Simulation summary

Q: What does r2SCAN+rVV10 give for NH4HgCl2 (space group Cm)?
A: The cell volume (16 atoms) is 277.8 Å³.

Task: estimate the GFN1-xTB (tight binding) result for ZrW₆ intermetallic (space group Fmmm).
Answer: unit cell volume (28 atoms) 516.5 Å³

Q: What does r2SCAN give for Hf₂CuBi₃ intermetallic (space group P4̄m2)?
A: The unit-cell volume is 141.2 Å³, the number of formula units Z is 1 and the volume per atom is 23.53 Å³.

Task: estimate the HSE06 result for cubic Zn₂Ti₃O₈.
Answer: cell volume V 590.2 Å³ and number of atoms in the cell 52

Task: estimate the r2SCAN+rVV10 result for Li₃Pa₇P₆S₁₀ (space group P1).
Answer: cell volume (Z = 1) 576.4 Å³ and volume per atom 22.17 Å³

Q: What does PET-OMat-S (machine-learned potential) give for CoCu (space group P-6m2)?
A: The unit cell volume is 22.69 Å³ and the number of atoms in the cell is 2.

Task: estimate the r2SCAN result for Re₇CN₂ (space group P6₃/mmc).
Answer: unit cell volume (20 atoms) 235.2 Å³

Q: What does PBEsol give for MgSiO₃ (space group C2/m)?
A: The unit cell volume is 183.2 Å³, the number of atoms in the cell is 20 and the volume per atom is 9.161 Å³.

Q: What does r2SCAN give for nickel germanide (Ni₃Ge₂) (space group Pnma)?
A: The cell volume (20 atoms) is 249.8 Å³.

Q: What does r2SCAN give for barium magnesium zinc phosphide (BaMgZnP₂) (space group Pnma)?
A: The unit-cell volume is 452.0 Å³ and the number of atoms in the cell is 20.

Q: What does r2SCAN+rVV10 give for strontium zinc nitride (Sr₆ZnN) (space group C2/m)?
A: The unit cell volume (16 atoms) is 629.9 Å³.

Q: What does PBEsol give for scandium aluminum nitride (ScAl₇N₈) (space group P3m1)?
A: The unit cell volume is 174.3 Å³ and the number of formula units Z is 1.

Task: estimate the MACE-MPA-0 (machine-learned potential) result for K₂Ag intermetallic (space group P6/mmm).
Answer: conventional cell volume (3 atoms) 121.5 Å³

Task: estimate the PET-OMAD-S (machine-learned potential) result for cesium potassium chloride (Cs₃KCl₄) (space group Pm3̄m).
Answer: unit cell volume (8 atoms) 311.8 Å³ and volume per atom 38.97 Å³

Q: What does optPBE-vdW give for V₅ReRu₄ intermetallic (space group P4/mmm)?
A: The unit cell volume (Z = 1) is 137.4 Å³.

Q: What does r2SCAN give for Ir (space group C2/m)?
A: The unit cell volume (98 atoms) is 1433 Å³.

Q: What does PET-MAD-S 1.6 (machine-learned potential) give for Cs₂AuAsCl₆ (space group P4/mmm)?
A: The conventional cell volume (Z = 1) is 289.6 Å³.

Q: What does r2SCAN give for strontium aluminum hafnium oxide (Sr₂Al₂HfO₇) (space group P4̄2₁m)?
A: The cell volume is 357.1 Å³ and the number of formula units Z is 2.

Task: estimate the r2SCAN result for Y₂Si₃O₃N₄ (space group P2₁).
Answer: conventional cell volume 283.9 Å³ and number of formula units Z 2

Q: What does r2SCAN give for cesium sodium magnesium selenide (CsNaMgSe₂) (space group P4̄m2)?
A: The unit-cell volume (5 atoms) is 162.5 Å³.

Q: What does r2SCAN+U give for rubidium uranium oxide (RbU₂O₆) (space group P4mm)?
A: The unit-cell volume (Z = 1) is 153.9 Å³.

Task: estimate the r2SCAN result for lithium nickel silicide (LiNi₂Si) (space group Fm3̄m).
Answer: volume of the unit cell 165.7 Å³, number of atoms in the cell 16 and volume per atom 10.36 Å³

Task: estimate the PET-OMAD-S (machine-learned potential) result for aluminum gallium nitride (AlGa₃N₄) (space group Cc).
Answer: cell volume V (32 atoms) 356.9 Å³

Q: What does r2SCAN give for rhodium bismuth sulfide (Rh₃Bi₂S₂) (space group I2₁3)?
A: The unit cell volume is 563.1 Å³, the number of formula units Z is 4 and the volume per atom is 20.11 Å³.

Task: estimate the r2SCAN+U result for cesium neptunium fluoride (Cs₂NpF₈) (space group I4/mmm).
Answer: cell volume 557.5 Å³ and number of formula units Z 2

Q: What does HSE06 give for BaSrNBr (space group R3m)?
A: The unit cell volume (hexagonal axes) is 321.6 Å³ and the number of atoms in the cell is 12.

Q: What does PBEsol give for Hg₂ZnS₂Se (space group I4̄m2)?
A: The volume of the unit cell is 291.5 Å³ and the number of formula units Z is 2.

Task: estimate the PBEsol result for Sc₃RhCu₂ intermetallic (space group P3̄m1).
Answer: cell volume V (12 atoms) 197.2 Å³ and volume per atom 16.43 Å³

Q: What does r2SCAN give for Co₃Ir₅ intermetallic (space group C2/c)?
A: The unit cell volume is 420.5 Å³ and the number of formula units Z is 4.

Task: estimate the PBEsol result for tin silicide (SnSi₃) (space group Fmm2).
Answer: conventional cell volume 392.4 Å³ and number of formula units Z 4

Task: estimate the HSE06 result for potassium tin hydride (KSnH) (space group P2₁/m).
Answer: cell volume 168.1 Å³ and number of atoms in the cell 6

Task: estimate the r2SCAN+rVV10 result for Sr5Ca5Sb6 (space group Amm2).
Answer: volume of the conventional unit cell 1060 Å³ and number of formula units Z 2